{"compound": "SiSe2", "space_group": "I41/a, no. 88", "method": "r2SCAN+rVV10", "theoretical density [g/cm³]": 3.71, "formation energy ΔEcp relative to the most competing phases [meV atom⁻¹]": 13, "E_coh per atom [eV/atom]": 3.90, "lab value": "SiSe2 (phase not stated): density = 3.665 g/cm³, cohesive energy = 3.61 eV per atom (heats of formation)"}
{"compound": "TaNb5Ir2", "space_group": "I4/mmm, no. 139", "method": "PBEsol", "theoretical density [g/cm³]": 12.81, "average nearest-neighbor distance ⟨dNN⟩ [angstrom]": 2.780, "lattice constant a [angstrom]": 4.603, "unit-cell parameter c [angstrom]": 12.60, "Ir-site bond length averaged over the 8 nearest neighbours [angstrom]": 2.773}
{"compound": "chalcostibite CuSbS2", "space_group": "Pnma", "method": "r2SCAN+rVV10", "theoretical density [g/cm³]": 5.04, "formation energy ΔEcp relative to the most competing phases [meV atom⁻¹]": 2, "E_coh per atom [eV/atom]": 3.60, "lab value": "density = 4.95 g/cm³ (chalcostibite, natural mineral)"}
{"compound": "NaYAs4O12", "space_group": "C2/c, no. 15", "method": "r2SCAN+rVV10", "theoretical density [g/cm³]": 4.22, "E_coh per atom [eV/atom]": 4.69}
{"compound": "Ni2Pd2Au3In2", "space_group": "P-1, no. 2", "system": "P-1 site ordering, fraction of unlike pairs = 57%", "method": "r²SCAN", "theoretical density [g/cm³]": 13.37, "average nearest-neighbor distance ⟨dNN⟩ [angstrom]": 2.695, "lattice constant a [angstrom]": 4.660, "lattice parameter b [angstrom]": 7.502, "unit-cell parameter c [angstrom]": 8.910}
{"compound": "Hf2O3(TeO3)", "space_group": "P21/c", "method": "r2SCAN+rVV10", "theoretical density [g/cm³]": 8.79, "formation energy ΔEcp relative to the most competing phases [meV atom⁻¹]": 74, "E_coh per atom [eV/atom]": 6.55}
{"compound": "amorphous tantalum zirconium oxide (Ta0.57Zr0.43O2.285)", "method": "r2SCAN+rVV10", "remark": "a learned potential made the glass", "mass per unit volume [g/cm³]": 6.98}
{"compound": "La3CP", "space_group": "Cmcm", "method": "r²SCAN", "theoretical density [g/cm³]": 6.149, "average nearest-neighbor distance ⟨dNN⟩ [angstrom]": 2.746, "lattice constant a [angstrom]": 4.013, "lattice parameter b [angstrom]": 12.04, "unit-cell parameter c [angstrom]": 10.28, "La-site bond length averaged over the 2 nearest neighbours [angstrom]": 2.658}